{"compound": "orthorhombic In₄PdSr", "space_group": "Cmcm", "method": "DFT-r2SCAN", "Drude plasma frequency [eV]": 5.0, "root-mean-square Fermi velocity [×10⁶ m/s]": 0.81, "total DOS at the Fermi level (both spins) [per eV per atom]": 0.36, "λ": 0.43, "electron–phonon transport coupling constant λ_tr": 0.43, "phonon energy at 50% of the integrated transport EPC strength λ_tr [meV]": 8.7}
{"compound": "monoclinic BaSiSe₃", "space_group": "P2₁/c", "method": "r2SCAN+rVV10", "energy above the convex hull [meV atom⁻¹]": 88, "E_coh per atom [eV/atom]": 4.30, "density [g/cm^3]": 4.00}
{"compound": "monoclinic MgAg₂GeO₄", "space_group": "Pc", "method": "DFT-r2SCAN", "net magnetization [μ_B/atom]": 0.00}
{"compound": "orthorhombic Ag₂ErTbS₄", "space_group": "Cmm2", "method": "DFT-r2SCAN", "remark": "4f levels left out", "energy above the convex hull [meV atom⁻¹]": 2, "density [g/cm^3]": 6.42}
{"compound": "CaIrIn", "space_group": "Pnma", "method": "DFT-r2SCAN", "interband imaginary permittivity ε″ at 3 eV": 11, "interband imaginary permittivity ε″ at 5 eV": 4.9}
{"compound": "antifluorite Mg2Sn", "space_group": "Fm-3m", "system": "holes", "method": "r2SCAN+SOC", "remark": "The undoped crystal's own electrons and holes change the coefficient by 10 μV/K or more up to 10¹⁹ per cm³ at 300 K, up to 10²⁰ at 600 K and up to 10²⁰ at 900 K, and the second set's often at heavier doping and lower temperature too. Those values, of which some even have their sign reversed, hang on the gap, and on giving electrons and holes the same relaxation time. r2SCAN usually makes a gap too narrow. HSE06 gives these bands a gap of 0.03 eV", "maximum PF/τ at 300 K [×10¹⁰ W/(m K² s)]": 7.0, "maximum PF/τ at 600 K [×10¹⁰ W/(m K² s)]": 25, "maximum PF/τ at 900 K [×10¹⁰ W/(m K² s)]": 53}
{"compound": "hexagonal ZnRh₃La₂", "space_group": "P6₃/mmc", "system": "(101̄0) facet, d_slab = 14.5 Å", "method": "DFT-r2SCAN", "average nearest-neighbor distance [angstrom]": 2.713, "separation of the film's two opposite outermost atomic planes [angstrom]": 13.22, "separation of the closest pair of atoms [angstrom]": 2.524}
{"compound": "orthorhombic MgRb₂IBr₃", "space_group": "Immm", "system": "under 1.5 GPa pressure", "method": "DFT-HSE06", "calculated bandgap energy [eV]": 4.55}